With MACE-MPA-0 (machine-learned potential), we obtain for LiCuBi2O6 in R32, No. 155 a unit cell volume (hexagonal axes, Z = 3) of 400.0 Å³. With PET-MAD-S 1.6 (machine-learned potential), we obtain for LiAgSr2Te2F2 in P-4m2 a conventional cell volume of 180.1 Å³ and a number of formula units Z of 1. With r²SCAN+rVV10, we obtain for Fe3CuPtNi7 in Pmmm a cell volume of 135.6 Å³ and a number of formula units Z of 1. With r2SCAN, we obtain for TiNbZn in P63/mmc a unit cell volume (6 atoms) of 97.80 Å³. With r2SCAN, we obtain for Cs3InSn4 in Cmcm a unit-cell volume (Z = 4) of 1583 Å³ and a volume per atom of 49.47 Å³. Calculations on LaY3Sn4 in Cm, No. 8 with r2SCAN yield a unit-cell volume (16 atoms) of 460.6 Å³. Calculations on SnGeO4 in I-4, No. 82 with r2SCAN yield a cell volume of 226.5 Å³ and a number of atoms in the cell of 12. Calculations on anti-ThCr2Si2-type La2BiO2 with r2SCAN yield a conventional cell volume of 236.9 Å³, a number of atoms in the cell of 10 and a volume per atom of 23.69 Å³. With LDA, we obtain for NbWB2 in Amm2, No. 38 a unit-cell volume (Z = 2) of 84.09 Å³. Calculations on YCd4PO4 in P4/mmm, No. 123 with SevenNet-l3i5 (machine-learned potential) yield a unit cell volume of 169.4 Å³ and a number of formula units Z of 1. Calculations on ZnInAlAs2Se in Cm, No. 8 with HSE06 yield a volume of the unit cell (12 atoms) of 297.6 Å³ and a volume per atom of 24.80 Å³. Calculations on RbLiMg3O4 in Cm, No. 8 with PBEsol yield a conventional cell volume (18 atoms) of 227.8 Å³. Calculations on Cs2Mg(TeO3)2 in P-3m1, No. 164 with r²SCAN+rVV10 yield a volume of the conventional unit cell (11 atoms) of 213.5 Å³ and a volume per atom of 19.41 Å³. With r2SCAN, we obtain for Y4P2S in R-3m, No. 166 a cell volume (hexagonal axes, Z = 3) of 516.0 Å³. With PBEsol, we obtain for Mg2AlNbO6 in I4/m a unit cell volume (20 atoms) of 205.5 Å³. Calculations on CsRb4Br5 in Immm with PBEsol yield a volume of the conventional unit cell of 828.5 Å³, a number of formula units Z of 2 and a volume per atom of 41.43 Å³. With r2SCAN, we obtain for Y3Rh7P2 in Cmmm, No. 65 a unit cell volume (24 atoms) of 403.4 Å³ and a volume per atom of 16.81 Å³. With PBE+D3(BJ), we obtain for W3NbSe6Te2 in P3m1 a unit cell volume of 254.7 Å³, a number of formula units Z of 1 and a volume per atom of 21.23 Å³. With r2SCAN, we obtain for Hg2GeO4 in C2/c, No. 15 a volume of the unit cell of 857.9 Å³, a number of formula units Z of 8 and a volume per atom of 15.32 Å³. With HSE06, we obtain for Ba3Zn2NiO6 in C2, No. 5 a conventional cell volume (Z = 2) of 402.3 Å³. Calculations on Au3Cu in Pmmm, No. 47 with PBEsol yield a volume of the unit cell (4 atoms) of 63.40 Å³. Calculations on Zr4CuIn3 in P4/mmm, No. 123 with SevenNet-0 (machine-learned potential) yield a unit cell volume of 170.5 Å³ and a number of formula units Z of 1. With r2SCAN, we obtain for GeSn2Si3N8 in Pm a volume of the unit cell of 176.3 Å³, a number of formula units Z of 1 and a volume per atom of 12.59 Å³. Calculations on Sr2AsI in R-3m, No. 166 with PET-OMAD-S (machine-learned potential) yield a cell volume V (hexagonal axes) of 415.7 Å³, a number of atoms in the cell of 12 and a volume per atom of 34.64 Å³. With r2SCAN, we obtain for AlIn3Ga2As2P4 in C2, No. 5 a unit cell volume (24 atoms) of 569.5 Å³. With PET-OMat-S+D3(BJ) (machine-learned potential), we obtain for C3S8 in P-1 a unit cell volume of 435.0 Å³ and a number of atoms in the cell of 22. With r2SCAN, we obtain for WMo2 in P-3m1, No. 164 a cell volume V of 47.11 Å³ and a number of atoms in the cell of 3. Calculations on Ba4SnSb4 in P42/nmc with r²SCAN+rVV10 yield a cell volume V (18 atoms) of 739.3 Å³. Calculations on Re3BC in Cmcm, No. 63 with r2SCAN yield a unit cell volume of 222.4 Å³, a number of atoms in the cell of 20 and a volume per atom of 11.12 Å³. With r2SCAN, we obtain for CaB4 in P4/mbm, No. 127 a unit-cell volume of 208.8 Å³ and a number of formula units Z of 4. With r2SCAN, we obtain for Pr3Ga5O12 in Pm a volume of the unit cell of 233.6 Å³ and a number of formula units Z of 1. With LAK, we obtain for RbLiSeO4 in F-43m, No. 216 a conventional cell volume (Z = 4) of 521.3 Å³.